First-principles data

Compound; Space group; Method; Remark; Result
Cd2ZnS3; Cc; PET-OMat-S (machine-learned potential); -; unit-cell volume (24 atoms) 575.8 Å³
HfZrN2O; I4mm; PBEsol; -; "unit-cell volume 173.7 Å³; number of atoms in the cell 10; volume per atom 17.37 Å³"
Rh2O3; R-3c; PBEsol; -; "unit-cell volume (hexagonal axes) 314.0 Å³; number of atoms in the cell 30"
BaGa2Sb; P4mm; HSE06; -; unit-cell volume (Z = 1) 120.7 Å³
NaCuO; I4/mmm; PET-OMAD-S (machine-learned potential); -; unit-cell volume (Z = 8) 359.8 Å³
PtB; I41/amd; MACE-MPA-0 (machine-learned potential); doubtful: it relaxed to a cell whose proportions differ from the given one's by over 8%; "unit-cell volume 179.4 Å³; number of formula units Z 8"
FrFeSe2; C2/c; r2SCAN+rVV10; -; unit-cell volume (16 atoms) 529.8 Å³
AlGeP; P3m1; PET-OMat-S (machine-learned potential); -; "unit-cell volume 131.1 Å³; number of formula units Z 2"
Sr4O3; Cmmm; r²SCAN; -; unit-cell volume (Z = 2) 294.1 Å³
Ba3SrTiCoO8; Amm2; PET-OMat-S (machine-learned potential); -; "unit-cell volume 419.3 Å³; number of atoms in the cell 28; volume per atom 14.98 Å³"
SrYNaSe3; Cmcm; PET-OMAD-S (machine-learned potential); -; "unit-cell volume 619.1 Å³; number of atoms in the cell 24; volume per atom 25.79 Å³"
Ta5VRhSb; Pmm2; PBEsol; -; unit-cell volume (Z = 1) 135.1 Å³
Ba2BiAlO6; Fm-3m; r2SCAN+rVV10; -; unit-cell volume (40 atoms) 531.6 Å³
WRe3S2Se6; P3m1; rVV10; -; "unit-cell volume 243.1 Å³; number of atoms in the cell 12"
wurtzite ZnTe; P63mc; PBE; -; unit-cell volume (4 atoms) 119.3 Å³
Hf2ZrC2N; P-3m1; SevenNet-l3i5 (machine-learned potential); -; unit-cell volume (Z = 1) 75.27 Å³